Simulation summary

Task: estimate the r2SCAN+U result for SrMnO4B (space group Pnma).
Answer: bulk modulus 114 GPa

Task: estimate the r2SCAN with HSE06 band edges result for Cd on Li's site in Li2PtH6 (space group Fm-3m) (in equilibrium with the phases into which the crystal would decompose).
Answer: formation energy with Fermi level at valence band top (charge +1) -1.55 eV and formation energy with Fermi level at valence band top (charge 0) 2.31 eV

Task: estimate the r²SCAN result for Co2La2Si (space group C2/c).
Answer: reflectance (450 nm) 56 %, reflectance (550 nm) 59 %, reflectance (633 nm) 59 % and reflectance (650 nm) 58 %

Task: estimate the r2SCAN+U+rVV10 and r2SCAN+U result for NiO2 (space group P63mc).
Answer: electron Frohlich coupling 0.265, electron polaron binding 22 meV, electron polaron mass 0.90 m_e, hole Frohlich coupling 0.587, hole polaron binding 50 meV and hole polaron mass 4.3 m_e